Calculated properties

## Au2InPb3 (P-4m2, tetragonal)
r²SCAN results
Allen-Dynes logarithmic average frequency ωln calculated with the r2SCAN functional: 4.8 meV
London magnetic penetration depth of the defect-free crystal from r2SCAN: 42 nm
intrinsic coherence length ξ0 from r²SCAN: 291 nm
Fermi-surface variation of the superconducting energy gap Δ calculated with r2SCAN: 12 %
λep⟨(ħω)²⟩ with the r²SCAN functional: 38 meV²